Calculated properties

tungsten diarsenide in C2/m, monoclinic, +2% uniaxial strain along [010] | r2SCAN | electronic density of states near the Fermi level (within about 0.2 eV): 0.391 states/eV per atom | strain-induced change in total energy: 4.058 meV/atom | uniaxial stress σ (positive in tension): 3.524 GPa